Computed values

a-Zr0.8Ga0.2O1.9 in contact with GaN by dielectric-dependent PBE0 (remark: a learned potential made the glass) -> calculated forbidden gap width of the dielectric 5.533 eV
a-Sc0.7Tm0.3O0.91N0.39 in contact with GaN by dielectric-dependent PBE0 (remark: a learned potential made the glass; 4f levels left out) -> calculated forbidden gap width of the dielectric 3.835 eV